Crystal	Symmetry	Case	Method	Result
Ba$_4$ScPu$_3$O$_{12}$	C2/m, #12	-	r2SCAN+U	electrons per atom (filled shells, Ba 5p) 5.9; band centre from the valence band top (filled shells, Ba 5p) -12.02 eV; electrons per atom (filled shells, Sc 3d) 1.2; band centre from the valence band top (filled shells, Sc 3d) -2.90 eV; electrons per atom (filled shells, Pu 6d) 1.5; band centre from the valence band top (filled shells, Pu 6d) -3.69 eV
Fe$_6$Ir$_7$Ga	R$\bar{3}$, #148	-	DFT-r2SCAN	volume 13.4 Å³/atom
In$_3$SbSe$_2$	I4/mmm, #139	-	r2SCAN+rVV10	magnetic moment 0.00 μB/atom
Y3Se2	R-3m	-	DFT-r2SCAN	formation energy -1.62 eV/atom
TaPt$_3$	P6$_3$/mmc, #194	-	DFT-r2SCAN	reflectance (450 nm) 57 %; reflectance (550 nm) 51 %; reflectance (633 nm) 53 %; reflectance (650 nm) 55 %
xenotime yttrium(III) phosphate	-	hole-type charge carriers	HSE06 + SOC	Seebeck coefficient at 900 K (doping 1e+18 per cm³) 864 μV/K; Seebeck coefficient at 900 K (doping 1e+19 per cm³) 665 μV/K; Seebeck coefficient at 900 K (doping 1e+20 per cm³) 468 μV/K; Seebeck coefficient at 900 K (doping 1e+21 per cm³) 276 μV/K
AlVO(BO$_3$)	P2$_1$/c, #14	-	r2SCAN+U	volume 9.1 Å³/atom
aluminium monoselenide	P6$_3$/mmc, #194	-	DFT-HSE06	calculated band gap 1.81 eV